DFT results

When rhombohedral Ti8C4N (space group R-3m) is calculated with r2SCAN, the EFG tensor eigenvalue V_zz for N is -0.64 ×10²¹ V/m², the EFG asymmetry parameter η at the N site is 0.00, the N quadrupolar coupling magnitude is 0.318 MHz and the highest-frequency N NQR line is 0.239 MHz. We ran r2SCAN on tetragonal CoMn3 (space group I4/mmm) and found that its EFG tensor eigenvalue V_zz for Co is -0.85 ×10²¹ V/m², its EFG asymmetry parameter η at the Co site is 0.00, its Co quadrupolar coupling magnitude is 8.64 MHz and its highest-frequency Co NQR line is 1.85 MHz. We ran r2SCAN on monoclinic GaInLa4 (space group C2/m) and found that its EFG tensor eigenvalue V_zz for In is 13.1 ×10²¹ V/m², its EFG asymmetry parameter η at the In site is 0.21, its In quadrupolar coupling magnitude is 244 MHz and its highest-frequency In NQR line is 40.5 MHz. We ran r2SCAN on hexagonal PdEu2Si3 (space group P6/mmm) and found that its EFG tensor eigenvalue V_zz for Pd is 16.8 ×10²¹ V/m², its EFG asymmetry parameter η at the Pd site is 0.00, its Pd quadrupolar coupling magnitude is 268 MHz, its highest-frequency Pd NQR line is 80.5 MHz, its EFG tensor eigenvalue V_zz for Si is -1.70 ×10²¹ V/m² and its EFG asymmetry parameter η at the Si site is 0.40. We ran r2SCAN on tetragonal AlPt4Mn3 (space group I4/mmm) and found that its EFG tensor eigenvalue V_zz for Al is 0.22 ×10²¹ V/m², its EFG asymmetry parameter η at the Al site is 0.16, its Al quadrupolar coupling magnitude is 0.795 MHz and its highest-frequency Al NQR line is 0.237 MHz. We ran r²SCAN+rVV10 on orthorhombic PbCaRb2Sb2 (space group Ibam) and found that its EFG tensor eigenvalue V_zz for Rb is -0.95 ×10²¹ V/m², its EFG asymmetry parameter η at the Rb site is 0.86, its Rb quadrupolar coupling magnitude is 3.06 MHz, its highest-frequency Rb NQR line is 1.71 MHz, its EFG tensor eigenvalue V_zz for Ca is -1.13 ×10²¹ V/m² and its EFG asymmetry parameter η at the Ca site is 0.53. We ran r²SCAN+rVV10 on LaZrSe3 (space group C2/m) and found that its EFG tensor eigenvalue V_zz for La is 2.15 ×10²¹ V/m², its EFG asymmetry parameter η at the La site is 0.97, its La quadrupolar coupling magnitude is 10.7 MHz, its highest-frequency La NQR line is 2.07 MHz, its EFG tensor eigenvalue V_zz for Zr is -3.99 ×10²¹ V/m² and its EFG asymmetry parameter η at the Zr site is 0.18. We ran r2SCAN on orthorhombic IrV and found that its EFG tensor eigenvalue V_zz for V is -3.84 ×10²¹ V/m², its EFG asymmetry parameter η at the V site is 0.23, its V quadrupolar coupling magnitude is 4.83 MHz and its highest-frequency V NQR line is 1.03 MHz. We ran r2SCAN on orthorhombic Ga2Sc (space group Cmmm) and found that its EFG tensor eigenvalue V_zz for Sc is -0.45 ×10²¹ V/m², its EFG asymmetry parameter η at the Sc site is 0.73, its Sc quadrupolar coupling magnitude is 2.37 MHz and its highest-frequency Sc NQR line is 0.480 MHz. When monoclinic Gd3VO8H3 (space group P21/m) is calculated with r²SCAN+U, the EFG tensor eigenvalue V_zz for V is 11.5 ×10²¹ V/m², the EFG asymmetry parameter η at the V site is 0.06, the V quadrupolar coupling magnitude is 14.5 MHz and the highest-frequency V NQR line is 3.11 MHz. When tetragonal Ru3Nb2Mg (space group P4/mmm) is calculated with r2SCAN, the EFG tensor eigenvalue V_zz for Mg is -0.27 ×10²¹ V/m², the EFG asymmetry parameter η at the Mg site is 0.00, the Mg quadrupolar coupling magnitude is 1.31 MHz, the highest-frequency Mg NQR line is 0.392 MHz, the EFG tensor eigenvalue V_zz for Nb is 3.26 ×10²¹ V/m² and the EFG asymmetry parameter η at the Nb site is 0.00. When CeNiIn4 (space group Cmcm) is calculated with r2SCAN, the EFG tensor eigenvalue V_zz for Ni is -0.82 ×10²¹ V/m², the EFG asymmetry parameter η at the Ni site is 0.26, the Ni quadrupolar coupling magnitude is 3.23 MHz and the highest-frequency Ni NQR line is 1.63 MHz.